Calculated properties

crystal, symmetry, case, functional, result
cubic TiPdCuSn, F-43m, 119Sn Mössbauer spectrum, DFT-r2SCAN, Sn Mössbauer isomer shift with respect to CaSnO3 or SnO2 1.28 mm/s; Sn quadrupole splitting 0.00 mm/s
hexagonal Ti4SnP2S, P-6m2, 119Sn Mössbauer spectrum, DFT-r2SCAN, Sn Mössbauer isomer shift with respect to CaSnO3 or SnO2 2.05 mm/s; Sn quadrupole splitting 1.91 mm/s; Vzz(Sn) -23.0 ×10²¹ V/m²; Sn quadrupolar asymmetry parameter ηQ 0.00
tetragonal La4In3Sn, I4/mmm, 119Sn Mössbauer spectrum, DFT-r2SCAN, Sn Mössbauer isomer shift with respect to CaSnO3 or SnO2 2.09 mm/s; Sn quadrupole splitting -0.04 mm/s; Vzz(Sn) 0.46 ×10²¹ V/m²; Sn quadrupolar asymmetry parameter ηQ 0.00
orthorhombic Pd2Pt5Sn, Pbam, 119Sn Mössbauer spectrum, DFT-r2SCAN, Sn Mössbauer isomer shift with respect to CaSnO3 or SnO2 1.23 mm/s; Sn quadrupole splitting 0.31 mm/s; Vzz(Sn) -3.76 ×10²¹ V/m²; Sn quadrupolar asymmetry parameter ηQ 0.25
hexagonal Ti4GaSnN2, P-6m2, 119Sn Mössbauer spectrum, DFT-r2SCAN, Sn Mössbauer isomer shift with respect to CaSnO3 or SnO2 1.94 mm/s; Sn quadrupole splitting 2.16 mm/s; Vzz(Sn) -26.0 ×10²¹ V/m²; Sn quadrupolar asymmetry parameter ηQ 0.00
orthorhombic Zr4SnC2, Cmcm, 119Sn Mössbauer spectrum, DFT-r2SCAN, Sn Mössbauer isomer shift with respect to CaSnO3 or SnO2 1.84 mm/s; Sn quadrupole splitting -0.84 mm/s; Vzz(Sn) 10.2 ×10²¹ V/m²; Sn quadrupolar asymmetry parameter ηQ 0.14
rhombohedral AgIn4SnSe8, R3m, 119Sn Mössbauer spectrum, r²SCAN+rVV10, Sn Mössbauer isomer shift with respect to CaSnO3 or SnO2 2.44 mm/s; Sn quadrupole splitting 0.12 mm/s; Vzz(Sn) -1.48 ×10²¹ V/m²; Sn quadrupolar asymmetry parameter ηQ 0.00
Mg2Pd4GaSn, R-3m, 119Sn Mössbauer spectrum, DFT-r2SCAN, Sn Mössbauer isomer shift with respect to CaSnO3 or SnO2 1.40 mm/s; Sn quadrupole splitting 0.07 mm/s; Vzz(Sn) -0.79 ×10²¹ V/m²; Sn quadrupolar asymmetry parameter ηQ 0.00
tetragonal Mg2Rh5SnSi2, P4/mbm, 119Sn Mössbauer spectrum, DFT-r2SCAN, Sn Mössbauer isomer shift with respect to CaSnO3 or SnO2 1.48 mm/s; Sn quadrupole splitting -0.48 mm/s; Vzz(Sn) 5.74 ×10²¹ V/m²; Sn quadrupolar asymmetry parameter ηQ 0.00
hexagonal NdRhSn, P-62m, 119Sn Mössbauer spectrum, DFT-r2SCAN, Sn Mössbauer isomer shift with respect to CaSnO3 or SnO2 1.74 mm/s; Sn quadrupole splitting 0.75 mm/s; Vzz(Sn) -8.16 ×10²¹ V/m²; Sn quadrupolar asymmetry parameter ηQ 0.84
triclinic MgSnP2O7, P-1, 119Sn Mössbauer spectrum, DFT-r2SCAN, Sn Mössbauer isomer shift with respect to CaSnO3 or SnO2 3.76 mm/s; Sn quadrupole splitting 2.02 mm/s; Vzz(Sn) -21.9 ×10²¹ V/m²; Sn quadrupolar asymmetry parameter ηQ 0.85
monoclinic Au2Zn8Sn, C2/m, 119Sn Mössbauer spectrum, DFT-r2SCAN, Sn Mössbauer isomer shift with respect to CaSnO3 or SnO2 2.91 mm/s; Sn quadrupole splitting -1.12 mm/s; Vzz(Sn) 13.5 ×10²¹ V/m²; Sn quadrupolar asymmetry parameter ηQ 0.08